Calculated properties

Q: What does DFT (r2SCAN) give for Li4P2S6 (space group P-3m1)?
A: The rms displacement along one axis at 0 K (Li) is 0.104 Å, the rms displacement along one axis at 0 K (P) is 0.046 Å and the rms displacement along one axis at 0 K (S) is 0.055 Å.

Q: What does DFT (r2SCAN) give for AuOCl (space group #148)?
A: The rms displacement along one axis at 0 K (Au) is 0.031 Å, the rms displacement along one axis at 0 K (O) is 0.052 Å and the rms displacement along one axis at 0 K (Cl) is 0.063 Å.

Task: estimate the DFT (r2SCAN) result for YAgHfS4 (space group Imma).
Answer: rms displacement along one axis at 0 K (Ag) 0.049 Å, rms displacement along one axis at 0 K (Y) 0.043 Å, rms displacement along one axis at 0 K (Hf) 0.035 Å and rms displacement along one axis at 0 K (S) 0.051 Å

Q: What does DFT (r2SCAN) give for beta-MoB2?
A: The rms displacement along one axis at 0 K (Mo) is 0.029 Å and the rms displacement along one axis at 0 K (B) is 0.052 Å.